Simulation summary

Task: estimate the PBEsol result for K4SiGeP4 [I222].
Answer: cell volume V 543.6 Å³ and number of formula units Z 2

Q: What does r2SCAN+rVV10 give for rock-salt BiSe?
A: The unit cell volume is 226.4 Å³ and the number of formula units Z is 4.